Simulation summary

[DFT-PBEsol] Sm3Hg5 in Cmcm, orthorhombic (remark: 4f moments left out): total spin moment = 0.00 μB/formula unit
[r2SCANh] Cd3Zn7Al4Se15 in P1, triclinic: total spin moment = 0.00 μB/formula unit
[DFT-PBEsol] ZnCrO2 in Cmmm, orthorhombic: total spin moment = 0.00 μB/formula unit
[DFT (r2SCAN)] Ge2NbTiO8 in C222 (remark: another spin order may be lower): total spin moment = 0.99 μB/formula unit
[DFT (r2SCAN)] Suzuki-type Li6MgBr8: total spin moment = 0.00 μB/formula unit
[DFT (r2SCAN)] La4Rh6O19 in I23, cubic: total spin moment = 8.00 μB/formula unit
[MS2] LiCrGe2O6 in P2_1/c, monoclinic: total spin moment = 3.0 μB/formula unit
[hybrid DFT (HSE06)] SrFe7Sc15InS32 in Cm, monoclinic (remark: the magnetic order is undecided): total spin moment = 4.00 μB/formula unit
[DFT-PBE] Cs2HgPdCl6 in I4/mmm: total spin moment = 0.00 μB/formula unit
[PBE+D3(BJ)] SbVF8 in C2/m, monoclinic (remark: other calculations of this phase find no net moment): total spin moment = 1.02 μB/formula unit
[DFT (r2SCAN)] TiVP2 in Imm2 (remark: another spin order may be lower): total spin moment = 0.81 μB/formula unit
[r2SCAN+rVV10] Mg2PCl in I-42d, tetragonal: total spin moment = 0.00 μB/formula unit
[DFT (r2SCAN)] Fe3Ni4As4 in I-42m: total spin moment = 12.00 μB/formula unit
[DFT (r2SCAN)] Sc2HfB6 in P6/mmm: total spin moment = 0.00 μB/formula unit
[hybrid DFT (HSE06)] Co2BiO6 in P-31m, trigonal: total spin moment = 1.00 μB/formula unit
[DFT (r2SCAN)] TiVB3 in Cmcm, orthorhombic: total spin moment = 0.00 μB/formula unit
[DFT (r2SCAN)] CoSbS in Pbca: total spin moment = 0.00 μB/formula unit
[DFT-PBE] PrTmF6 in Fm-3m, cubic (remark: 4f moments left out): total spin moment = 0.00 μB/formula unit
[DFT (r2SCAN)] Li4Cu2AsP in Pmn21: total spin moment = 0.00 μB/formula unit
[AM05] A15 Ti3Ir: total spin moment = 0.00 μB/formula unit
[DFT-PBEsol] Pd2B in P-3m1: total spin moment = 0.00 μB/formula unit
[WC] FePtGe2 in P2_1, monoclinic: total spin moment = 0.00 μB/formula unit
[DFT-PBE] Ni12GaSi6 in R-3m, rhombohedral: total spin moment = 0.00 μB/formula unit
[DFT (r2SCAN)] LiNiFeF6 in P321, trigonal (remark: another spin order may be lower): total spin moment = 3.00 μB/formula unit
[rev-vdW-DF2] FeBrI in R3m, rhombohedral: total spin moment = 0.00 μB/formula unit
[r2SCAN+U] Sr2Mn2SnO8 in C2/m: total spin moment = 0.00 μB/formula unit
[DFT (r2SCAN)] Eu(SeO3)Br in Pnma, orthorhombic: total spin moment = 0.00 μB/formula unit
[r2SCAN+rVV10] Ga2AsP in Pmc2_1, orthorhombic: total spin moment = 0.00 μB/formula unit
[DFT (r2SCAN)] CaO2 in I4/mmm, tetragonal: total spin moment = 0.00 μB/formula unit
[r2SCAN+rVV10] Mg(OH)F in R-3m, rhombohedral: total spin moment = 0.00 μB/formula unit
[r2SCAN+U] Ca2CrO4 in Pna2_1, orthorhombic (remark: the magnetic order is undecided): total spin moment = 0.00 μB/formula unit
[vdW-DF-cx] FeCoPdNi in Pmmm, orthorhombic (remark: another spin order may be lower): total spin moment = 5.49 μB/formula unit